Calculated properties

Task: estimate the DFT-r2SCAN result for orthorhombic KTaS3 [No. 36].
Answer: unit cell volume 511.2 Å³, number of atoms in the cell 20 and volume per atom 25.56 Å³

Task: estimate the DFT-r2SCAN result for PbZn2O4 [Cmmm].
Answer: unit-cell volume (14 atoms) 171.8 Å³